Simulation summary

With HSE06, of the electrons alone, at long wavelengths, we obtain for KN3H (P1, #1) a refraction index of 1.454 and a linear birefringence of 0.262.
Calculations on ZnTiMoO6 (P21212) with r2SCANh, of the electrons alone, at long wavelengths yield a refraction index of 2.282 and a linear birefringence of 0.099.
With B3LYP, we obtain for monoclinic Ga2O3 (remark: of the electrons alone, at long wavelengths) a refraction index of 1.91 and a linear birefringence of 0.0394. Experimentally, it has a refractive index of 1.84 (single crystal, at 980 nm, lower of two values).
Calculations on ordered CaHf0.25Ti0.75SiO5 (P-1, #2) with PBE0, of the electrons alone, at long wavelengths yield a refraction index of 1.897 and a linear birefringence of 0.143.
With HSE06 hybrid DFT, we obtain for double perovskite Ca2AlNbO6 (remark: of the electrons alone, at long wavelengths) a refraction index of 2.00 and a linear birefringence of 0.0128.
Calculations on rock-salt CaSe (Fm-3m, #225) with revPBE+D3 (remark: of the electrons alone, at long wavelengths) yield a refraction index of 2.38 and a linear birefringence of 0.000. Experimentally, it has a refractive index of 2.274 (B1, at 589 nm).